First-principles data

| Formula | Space group | Method | Computed electronic band gap [eV] |
|---|---|---|---|
| MnGeO<sub>4</sub> | Cmmm, No. 65 | HSE06 hybrid DFT | 2.26 |